First-principles data

At the r2SCAN+rVV10 level, CeLaH₂I₄ in P-6m2 shows an electron DOS mass mde of 19 m_0, an electron effective density of states (Nc) at 300 K of 2.1e+21 per cm³, an E(next same-spin CB) − E(lowest CB) of 0.01 eV, a ΔE from CBM to opposite-spin CBM of 0.71 eV, an effective mass of holes of 16 m_0 and a DOS effective mass m*_DOS (holes) of 4.7 m_0.

At the r2SCAN meta-GGA level, PdNa₂P₂O₇ in C2/c shows an electron DOS mass mde of 8.5 m_0, an electron effective density of states (Nc) at 300 K of 6.3e+20 per cm³, an energy separation to the next conduction band of 0.22 eV, an effective mass of holes of 6.5 m_0, a DOS effective mass m*_DOS (holes) of 13 m_0 and a Nv at 300 K of 1.2e+21 per cm³.

According to r2SCAN+rVV10, C₈H₁₆Au₂N₈Pt in P-1 has an electron DOS mass mde of 1.8 m_0, an electron effective density of states (Nc) at 300 K of 6.1e+19 per cm³, an energy separation to the next conduction band of 0.23 eV, an effective mass of holes of 0.44 m_0, a DOS effective mass m*_DOS (holes) of 3.7 m_0 and a Nv at 300 K of 1.8e+20 per cm³.

At the r2SCAN meta-GGA level, RuAg₂CaF₈ in P2/m shows an electron DOS mass mde of 23 m_0, an electron effective density of states (Nc) at 300 K of 2.8e+21 per cm³, an E(next same-spin CB) − E(lowest CB) of 0.05 eV, a DOS effective mass m*_DOS (holes) of 26 m_0, a Nv at 300 K of 3.3e+21 per cm³ and a spacing between the uppermost valence band and the next one of like spin of 0.06 eV.

According to r2SCAN meta-GGA, VCrLi₄Te₂O₁₂ in P1 has an electron DOS mass mde of 2.8 m_0, an electron effective density of states (Nc) at 300 K of 1.2e+20 per cm³, an E(next same-spin CB) − E(lowest CB) of 0.33 eV, a ΔE from CBM to opposite-spin CBM of 0.00 eV, an effective mass of holes of 4.6 m_0 and a DOS effective mass m*_DOS (holes) of 2.9 m_0.

According to r2SCAN+rVV10, TcCuTlBr₆ in P312 has an electron DOS mass mde of 4.6 m_0, an electron effective density of states (Nc) at 300 K of 2.4e+20 per cm³, an E(next same-spin CB) − E(lowest CB) of 0.04 eV, an effective mass of holes of 2.6 m_0, a DOS effective mass m*_DOS (holes) of 3.1 m_0 and a Nv at 300 K of 1.4e+20 per cm³.

According to r2SCAN+rVV10, C₂₀H₈Br₂O₂ in P2₁/c has an electron DOS mass mde of 2.7 m_0, an electron effective density of states (Nc) at 300 K of 1.1e+20 per cm³, an energy separation to the next conduction band of 0.00 eV, an effective mass of holes of 5.3 m_0, a DOS effective mass m*_DOS (holes) of 6.3 m_0 and a Nv at 300 K of 4e+20 per cm³.

At the r2SCAN meta-GGA level, BaAmP₂O₈ in C2/c shows an electron DOS mass mde of 5.6 m_0, an electron effective density of states (Nc) at 300 K of 3.3e+20 per cm³, an E(next same-spin CB) − E(lowest CB) of 0.00 eV, a ΔE from CBM to opposite-spin CBM of 2.08 eV, an effective mass of holes of 14 m_0 and a DOS effective mass m*_DOS (holes) of 8.8 m_0.